Calculated properties

r2SCAN+U gives Rb2UBr5F (Cm, #8) a main component V<sub>zz</sub> of the EFG tensor at F of 1.66 ×10²¹ V/m² and an EFG asymmetry parameter η at the F site of 0.03.
DFT (r2SCAN) predicts that cubic CsAg (#225) has a ρ of 3.64 g/cm³, an energy above the convex hull of competing phases of 168 meV per atom and an atomization energy per atom of 1.61 eV atom⁻¹.
hybrid DFT (HSE06) predicts that Cu4PtO5 (P2/m) has a size of the largest magnetic moment inside any copper atomic sphere of 0.69 μ_B and a size of the largest magnetic moment inside any oxygen atomic sphere of 0.14 μ_B.
DFT (r2SCAN) gives beta′-TaRu a Ta 5d partial density of states at the Fermi level per eV per Ta atom of 0.95 and a Ru 4d partial density of states at the Fermi level per eV per Ru atom of 0.70.
hybrid DFT (HSE06) predicts that orthorhombic SrZn<sub>2</sub>O<sub>3</sub> (#36) has a minimum vertical separation between the two lowest conduction bands near the CBM (HSE06, up to 5 eV) of 2.70 eV.
the Boltzmann equation for a metal (on r2SCAN's electron-phonon coupling, with PBEsol's spin-orbit correction) predicts that Hf<sub>2</sub>TlC MAX phase has an electronic mean free path ℓ at T = 300 K from r²SCAN, with any spin–orbit coupling correction included of 17.5 nm, a resistivity due to phonon scattering at 300 K, calculated with the r2SCAN functional and any correction for spin-orbit interaction of 13.03 μΩ·cm, a r2SCAN resistivity of a square wire of width 8 nm at 300 K, including any spin-orbit correction of 19.9 μΩ·cm, a Drude momentum relaxation time of electrons at 300 K in r2SCAN, with any spin-orbit coupling correction included of 23.2 fs, a ratio of the largest to the smallest principal resistivity of 8.50 and a smallest principal value of the phonon-limited resistivity tensor at 300 K of 9.20 μΩ·cm.
r2SCAN+rVV10 gives monoclinic C<sub>8</sub>H<sub>4</sub>N<sub>2</sub> (#14) a main component V<sub>zz</sub> of the EFG tensor at N of -8.02 ×10²¹ V/m², an EFG asymmetry parameter η at the N site of 0.06, a magnitude of C<sub>Q</sub>(N) of 3.96 MHz and a highest NQR transition frequency for N of 3.03 MHz.
WC predicts that CuGeF6 (P-1) has a total magnetic moment per atom of 0.12 Bohr magnetons per atom.
DFT (r2SCAN) predicts that trigonal YAgZnF<sub>6</sub> (#163) has an ab-plane hole mass of 12 m0 and an effective mass of holes in the c direction of 9.0 m0.
HSE06+BSE predicts that orthorhombic CBrN (#59) (-1.6% biaxial strain in the (010) plane) has a lowest direct exciton binding energy of 2.427 eV, an excitation energy of the lowest-lying bright excitonic state of 4.221 eV and a 589 nm refractive index with excitonic contributions included of 1.801.
r2SCAN+rVV10 predicts that hexagonal Sb<sub>3</sub>NS<sub>3</sub> (#176) has a number of 5s electrons per antimony atom in filled states of 1.8, a centroid of the occupied Sb 5s PDOS (E<sub>VBM</sub> = 0) of -8.06 eV, a number of 5p electrons per antimony atom in filled states of 1.9, a centroid of the occupied Sb 5p PDOS (E<sub>VBM</sub> = 0) of -3.70 eV, a number of 2p electrons per nitrogen atom in filled states of 4.3 and a centroid of the occupied N 2p PDOS (E<sub>VBM</sub> = 0) of -3.77 eV.
DFT (r2SCAN) gives triclinic C<sub>32</sub>H<sub>34</sub> (#2) an electronic band gap at the r2SCAN level without SOC of 4.11 eV.
HSE06+BSE predicts that Ca6W2N6O (R-3) (at 9 GPa) has a lowest direct exciton binding energy of 0.367 eV.
DFT (r2SCAN) predicts that triclinic Sr(PF<sub>6</sub>)F (#2) has a band-gap shift per unit pressure of 62.1 meV/GPa, a calculated volume deformation potential of the band gap a<sub>V</sub> of -1.93 eV, a calculated slope of the minimum direct gap vs. ln(V/V<sub>0</sub>) of -1.96 eV and a bulk modulus of 31.1 GPa.
DFT (r2SCAN) predicts that trigonal Mn<sub>6</sub>C<sub>2</sub>N (#162) has a lightness (L*) of 77, a CIE a* of 1, a CIE b* of 2 and a colour coordinate C* (CIELAB) of 3.
r2SCAN+rVV10 predicts that orthorhombic NaPaPuS<sub>4</sub> (#74) has a shortest Pa–S bond length of 2.72 Å, a shortest Na–S bond length of 2.75 Å and a shortest Pu–S bond length of 2.79 Å.
r2SCAN+U predicts that Sc3CrO6 (R-3) has a mean on-site force constant Φ<sub>ii</sub> of Sc of 266 N/m, a mean on-site force constant Φ<sub>ii</sub> of Cr of 377 N/m and a mean on-site force constant Φ<sub>ii</sub> of O of 209 N/m.
r2SCAN+rVV10 gives triclinic C<sub>16</sub>H<sub>38</sub>N<sub>4</sub>O<sub>4</sub> (#2) a volume per atom of 7.5 Å3/atom.
DFT (r2SCAN) gives Sm3FeAlS7 (P63) (remark: 4f levels left out) an energy above the ground-state hull of 3 meV per atom, a ρ of 4.92 g/cm³ and a total magnetization excluding 4f moments of 0.00 μB per formula unit.
DFT (r2SCAN) predicts that the 119Sn Mössbauer spectrum of trigonal Sr<sub>6</sub>Sn<sub>2</sub>N (#164) has a Sn isomer shift relative to CaSnO<sub>3</sub> or SnO<sub>2</sub> of 1.77 mm/s, a quadrupole splitting ΔE<sub>Q</sub> of Sn of -0.13 mm/s, a main component V<sub>zz</sub> of the EFG tensor at Sn of 1.62 ×10²¹ V/m² and an EFG asymmetry parameter η at the Sn site of 0.00.
r2SCAN-L predicts that a (110) film of Mg4ZnGa (about 12 Å thick) has a work function of 3.81 eV.
r2SCAN shifted to the HSE06 gap predicts that rhombohedral Ac<sub>2</sub>MnPuS<sub>6</sub> (#148) has a calculated absorption onset relative to the band gap of 0.15 eV, an optical absorption edge at 10 μm⁻¹ (direct transitions only) of 1.67 eV, an optical absorption coefficient for vertical transitions at a wavelength of 589 nm of 34 per μm and a limiting efficiency of a 0.5-micrometre-thick solar cell based on the direct absorption spectrum of 28.2 %.
DFT (r2SCAN) predicts that tetragonal NaRh<sub>2</sub>GeAs (#107) has an absorption cross section per particle volume (C<sub>abs</sub>/V) for a small sphere immersed in water, 400 to 700 nm of 18 μm²/μm³ and an absorption cross section per particle volume (C<sub>abs</sub>/V) for a small sphere immersed in water, 700 to 1350 nm of 6.9 μm²/μm³.
r2SCAN+rVV10 shifted to the HSE06 gap predicts that tetragonal CsKTe (#129) has a refractive index extrapolated to infinite wavelength of 1.98, an ε<sub>inf</sub> of 3.91, an optical constant n at 589 nm of 2.10, a Δn(λ → ∞) of 0.046, a birefringence at 589 nm of 0.061 and an Abbe value of 9.5.